DFT results

DFT-PBEsol gives MgTiO3 in R32 a volume of the conventional unit cell (hexagonal axes, 30 atoms) of 321.1 Å³.

r²SCAN+rVV10 gives Sr3P2 in I-42d a volume of the conventional unit cell (Z = 16) of 2402 Å³ and a volume per atom of 30.03 Å³.

r²SCAN+rVV10 gives RbV2HSe2 in P4/mmm a volume of the conventional unit cell of 117.8 Å³ and a number of formula units Z of 1.

DFT-PBEsol gives LaBiIn2O6 in Pmn21 a volume of the conventional unit cell of 276.0 Å³, a number of formula units Z of 2 and a volume per atom of 13.80 Å³.